HSE run on CuAu-I ordered In0.5Ga0.5As (P-4m2), H-H pair (H_i–H_i), ordered alloy finished: total magnetization for charge state q = 0 = 0 Bohr magnetons
HSE run on bixbyite In2O3 (Ia-3), vacancy-Ga pair (V_In–Ga_In) (remark: Ga_In–v_In(+2) can rearrange into a lower defect; the host may rearrange around Ga_In–v_In(+2)) finished: total magnetization for charge state q = +2 = 3 Bohr magnetons
HSE run on β-Ga2O3 (C2/m), Li on Ga's site next to Ti on Ga's site finished: total magnetization for charge state q = +1 = 2 Bohr magnetons, total magnetization for charge state q = 0 = 1 Bohr magnetons, total magnetization for charge state q = -1 = 0 Bohr magnetons
HSE run on HfO2 (Pca21), Ta on Hf's site (remark: some electrons of Ta_Hf(-3) may be the host's own) finished: total magnetization for charge state q = -3 = 0 Bohr magnetons